Simulation summary

crystal; space group; functional; result
dilithium cuprate (Li2CuO2); C2/m; r2SCAN; "volume of the conventional unit cell 91.30 Å³; number of atoms in the cell 10; volume per atom 9.130 Å³"
Mo2Se3S; P3m1; r²SCAN+rVV10; "volume of the conventional unit cell 119.8 Å³; number of atoms in the cell 6; volume per atom 19.96 Å³"
cadmium metatantalate (CdTa2O6); P4_2/mnm; r2SCAN; volume of the conventional unit cell (18 atoms) 224.8 Å³
Be3H4Cl2; P1; HSE06; volume of the conventional unit cell (Z = 1) 120.2 Å³
EuIn2; Cmmm; PBE; "volume of the conventional unit cell (Z = 4) 336.8 Å³; volume per atom 28.07 Å³"
AlZn3; P6_3/mmc; SevenNet-0 (machine-learned potential); "volume of the conventional unit cell 125.4 Å³; number of formula units Z 2"
palmierite-type strontium orthovanadate; -; PBE+U; "volume of the conventional unit cell (hexagonal axes) 574.5 Å³; number of atoms in the cell 39; volume per atom 14.73 Å³"
Li2MgAs2; C2/m; r²SCAN+rVV10; "volume of the conventional unit cell (Z = 2) 172.6 Å³; volume per atom 17.26 Å³"
ZrSn2PtSe8; P2/m; rev-vdW-DF2; "volume of the conventional unit cell 303.5 Å³; number of atoms in the cell 12; volume per atom 25.29 Å³"
Y2Sc2AlN5; Immm; HSE06; volume of the conventional unit cell (Z = 2) 243.5 Å³
LaRe3Si2; P6/mmm; PBEsol; volume of the conventional unit cell (Z = 1) 102.2 Å³
RhNi; I4_1/amd; PBEsol; "volume of the conventional unit cell (8 atoms) 96.55 Å³; volume per atom 12.07 Å³"
EuCrPb3; Pbcm; PBE+U; "volume of the conventional unit cell 590.8 Å³; number of formula units Z 4; volume per atom 29.54 Å³"
Ba2PdZnAl6; R-3m; r2SCAN; "volume of the conventional unit cell (hexagonal axes) 704.7 Å³; number of formula units Z 3; volume per atom 23.49 Å³"
lithium gallium oxide (LiGaO2); R-3m; HSE06; volume of the conventional unit cell (hexagonal axes, 12 atoms) 129.1 Å³
BaPd3Ga2; P6/mmm; HSE06; "volume of the conventional unit cell 116.6 Å³; number of atoms in the cell 6"
zinc platinocyanide (ZnPt(CN)4); P4_2/mcm; r2SCAN; "volume of the conventional unit cell (Z = 2) 385.4 Å³; volume per atom 19.27 Å³"
NbTa2CN2; P-6m2; PBEsol; "volume of the conventional unit cell (Z = 1) 65.07 Å³; volume per atom 10.85 Å³"
Ca3La2Fe2Nb2As2N6S; I4/mmm; PBEsol; "volume of the conventional unit cell (Z = 2) 569.5 Å³; volume per atom 15.82 Å³"
LaAg2Al2; I4/mmm; SCAN+rVV10; "volume of the conventional unit cell 209.2 Å³; number of formula units Z 2"
AuPS2; Pm; PET-MAD-S 1.6+D3(BJ) (machine-learned potential); "volume of the conventional unit cell 88.29 Å³; number of atoms in the cell 4"
In3Ga3Al4P6Sb4; Cm; PBEsol; volume of the conventional unit cell (40 atoms) 1004 Å³
ZnCd3Ge4N8; P1; HSE06; volume of the conventional unit cell (16 atoms) 202.8 Å³
Hg2Zn2S3Se; R3m; HSE06; "volume of the conventional unit cell (hexagonal axes) 568.9 Å³; number of atoms in the cell 24; volume per atom 23.70 Å³"
CaRuAsF; P4/nmm; PET-MAD-S 1.6 (machine-learned potential); "volume of the conventional unit cell 133.7 Å³; number of formula units Z 2"
caesium diuranate (Cs2U2O7); C2/m; r2SCAN; volume of the conventional unit cell (22 atoms) 437.6 Å³
CdHg2ZnTe4; Pmm2; HSE06; "volume of the conventional unit cell 269.1 Å³; number of atoms in the cell 8"
Cd2HgS2Te; Imm2; HSE06; "volume of the conventional unit cell 342.6 Å³; number of formula units Z 2"
BiSb3S6; P2_1/m; r²SCAN+rVV10; volume of the conventional unit cell (Z = 2) 495.0 Å³
ZrTiH2; Pm; SevenNet-l3i5 (machine-learned potential); "volume of the conventional unit cell (12 atoms) 140.0 Å³; volume per atom 11.67 Å³"
GaAlP2; P-4m2; PBE+D4; volume of the conventional unit cell (8 atoms) 161.4 Å³
Pb4SnTe5; I4/mmm; HSE06; "volume of the conventional unit cell 682.6 Å³; number of formula units Z 2"